{"compound": "tetragonal Cs4PaSe4", "space_group": "I-42m", "method": "r²SCAN+rVV10", "effective DOS N_v (T = 300 K) [per cm³]": 1e+21, "energy separation to the next valence band of the same spin [eV]": 1.56, "depth of the opposite-spin valence-band top below the VBM [eV]": 1.58}
{"compound": "triclinic vanadium(IV) oxide", "space_group": "P1", "method": "r²SCAN+U", "effective DOS N_v (T = 300 K) [per cm³]": 3.5e+20, "energy separation to the next valence band of the same spin [eV]": 0.03, "depth of the opposite-spin valence-band top below the VBM [eV]": 1.77}
{"compound": "Na3Ni3IO8", "space_group": "R-3m", "method": "r²SCAN+U", "effective DOS N_v (T = 300 K) [per cm³]": 1.2e+21, "energy separation to the next valence band of the same spin [eV]": 0.00, "depth of the opposite-spin valence-band top below the VBM [eV]": 0.46}
{"compound": "K2NpO4(O2)", "space_group": "C2/m", "method": "DFT-r2SCAN", "effective DOS N_v (T = 300 K) [per cm³]": 2.6e+20, "energy separation to the next valence band of the same spin [eV]": 0.48, "depth of the opposite-spin valence-band top below the VBM [eV]": 0.33}